Compound, Space group, System, lab value, Theory, Result
rhombohedral LaGaO3, R-3c, temperature: 800, -, "self-consistent phonons (a learned potential corrected by r2SCAN, on DFT's structure as the potential relaxed it when warm)", "vibrational entropy at 800 K by SCPH in a potential corrected to r2SCAN 219.5 J/(mol K); anharmonicity σ, without zero-point motion, at 800 K by SCPH in a potential corrected to r2SCAN 0.34"
BiCr2GeO8, Cmmm, -, -, r2SCAN+U, energy above hull 103 meV/atom; states at Fermi level 0.24 per eV per atom; unenhanced Sommerfeld coefficient 6.7 mJ/(mol K²); density 6.72 g/cm³; formation energy with spin-orbit coupling -1.706 eV/atom
cubic MgTaRu2, #225, -, -, PBEsol+DMFT, electronic heat capacity coefficient γ 6.740 mJ/(mol K²)
hexagonal Zr3Ru3SiP2, #189, -, -, DFT (r2SCAN), energy above hull 0.0 meV/atom; cohesive energy 6.45 eV/atom; states at Fermi level 0.47 per eV per atom; unenhanced Sommerfeld coefficient 10.08 mJ/(mol K²); density 7.99 g/cm³
marcasite iron ditelluride (FeTe2), #58, -, "heat capacity = 17.6 cal/(mol K) (298 K), standard entropy = 100.3 J/(mol K) (298 K)", DFT (r2SCAN), lowest optical phonon at the zone centre (negative if imaginary) 116.4 cm⁻¹; mean linear thermal expansion coefficient at 300 K 9.582 10⁻⁶/K; mean Grüneisen parameter at 300 K 1.530; heat capacity at constant pressure at 300 K 71.10 J/(mol K); entropy at 298.15 K 94.44 J/(mol K)
Y5Ir2O12, C2/m, -, -, DFT (r2SCAN), vibrational entropy (50 K) 23 J/(mol K); vibrational entropy (100 K) 89 J/(mol K); vibrational entropy (200 K) 243 J/(mol K); vibrational entropy (298 K) 378 J/(mol K); vibrational entropy (600 K) 669 J/(mol K); vibrational entropy (1000 K) 901 J/(mol K)
orthorhombic Mg3Pd2Au3, #47, -, -, DFT (r2SCAN), energy above hull 23 meV/atom; cohesive energy 3.53 eV/atom; states at Fermi level 0.32 per eV per atom; unenhanced Sommerfeld coefficient 6.08 mJ/(mol K²); density 11.06 g/cm³; formation energy with spin-orbit coupling -0.586 eV/atom
rhombohedral Hf4C2Te, #166, -, -, DFT (r2SCAN), energy above hull 112 meV/atom; cohesive energy 6.93 eV/atom; states at Fermi level 0.49 per eV per atom; unenhanced Sommerfeld coefficient 8.05 mJ/(mol K²); density 11.95 g/cm³; formation energy with spin-orbit coupling -0.790 eV/atom